1. orthorhombic AuSn4(010) contact to tetragonal ZnF2(110): r²SCAN+rVV10 with HSE06 band edges (remark: this method failed a lab check: a barrier's change between two metals on one substrate) electron barrier 0.95 eV, hole barrier 5.20 eV
2. tetragonal Ti5Se4(110) contact to monoclinic ScTaO4(010): r²SCAN+rVV10 with HSE06 band edges (remark: this method failed a lab check: a barrier's change between two metals on one substrate) electron barrier 1.22 eV, hole barrier 4.58 eV
3. Ti(0001) on YF3(001) (β-YF3 structure): r²SCAN+rVV10 with HSE06 band edges electron barrier 3.28 eV
4. Ti2Ga/4H-SiC(000-1) metal-semiconductor junction: r²SCAN with HSE06 band edges (remark: this method failed its lab check) electron barrier 0.65 eV, hole barrier 2.48 eV
5. Pm-3m BaMoO3(100) on C2/m Gd3BiO3(100): r²SCAN+rVV10 with HSE06 band edges (remark: this method failed a lab check: a barrier's change between two metals on one substrate; 4f levels left out) electron barrier 0.82 eV, hole barrier -0.20 eV
6. ZrPt3/GaN(000-1) metal-semiconductor junction: r²SCAN with HSE06 band edges (remark: this method failed its lab check) electron barrier 1.49 eV, hole barrier 1.66 eV
7. B2 TbMg(110) contact to orthorhombic GeSe(001): r²SCAN+rVV10 with HSE06 band edges (remark: this method failed a lab check: a barrier's change between two metals on one substrate; 4f levels left out) electron barrier 1.32 eV, hole barrier 0.01 eV
8. P4/mmm TiAl(001) on P-3m1 Mg3Nb6O11(01-12): r²SCAN+rVV10 with HSE06 band edges (remark: this method failed a lab check: a barrier's change between two metals on one substrate) electron barrier 0.41 eV, hole barrier 0.77 eV
9. P-6m2 WN(0001) on Fm-3m Rb2Te(111): r²SCAN+rVV10 with HSE06 band edges (remark: this method failed a lab check: a barrier's change between two metals on one substrate) electron barrier 2.33 eV, hole barrier 0.190 eV
10. Ti3Cu4/CdS(10-10) metal-semiconductor junction: r²SCAN with HSE06 band edges (remark: this method failed its lab check) electron barrier 0.08 eV, hole barrier 2.09 eV
11. YSn3/InP(110) metal-semiconductor junction: r²SCAN with HSE06 band edges (remark: this method failed its lab check) electron barrier 0.30 eV, hole barrier 1.04 eV
12. Rh(111) on WO3(001) (monoclinic tungsten trioxide structure): r²SCAN+rVV10 with HSE06 band edges electron barrier 0.353 eV
13. CrB-type TaB(001) contact to monoclinic Lu2SiO5(20-1): r²SCAN+rVV10 with HSE06 band edges (remark: this method failed a lab check: a barrier's change between two metals on one substrate) electron barrier 1.95 eV, hole barrier 4.57 eV
14. cubic LaRu2(100) contact to Ruddlesden-Popper Ca3Ti2O7(100): r²SCAN+rVV10 with HSE06 band edges (remark: this method failed a lab check: a barrier's change between two metals on one substrate) electron barrier 0.288 eV, hole barrier 3.74 eV
15. hexagonal C(0001) contact to cubic Rb2PbCl6(111): r²SCAN+rVV10 with HSE06 band edges (remark: this method failed a lab check: a barrier's change between two metals on one substrate) electron barrier 0.121 eV, hole barrier 2.16 eV
16. Ni3Sn4 on InGaAs2(110): r²SCAN with HSE06 band edges (remark: this method failed its lab check) electron barrier 0.05 eV, hole barrier 0.47 eV